Simulation summary

| crystal | symmetry | theory | density ρ at T = 300 K [g cm⁻³] | bulk modulus K<sub>0</sub> in the static approximation [GPa] | inverse compressibility at 0 K [GPa] | inverse compressibility at 300 K [GPa] | isobaric heat capacity at 300 K [J/(mol K)] | specific heat c at T = 300 K [J/g·K] | experimental value |
|---|---|---|---|---|---|---|---|---|---|
| RbCuO | I4/mmm | r2SCAN | 4.11 | 31 | 30 | 29 | 66.9 | 0.405 | - |
| YGe3 | Cmcm | r2SCAN | 6.06 | 80 | 79 | 75 | 99.6 | 0.324 | - |
| magnesium tetraboride (MgB4) | Pnma | r2SCAN | 2.49 | 162 | 156 | 155 | 69.5 | 1.03 | density 2.495 g/cm³ (pycnometry), heat capacity 70.35 J/(mol K) (299.53 K, corrected for impurities) |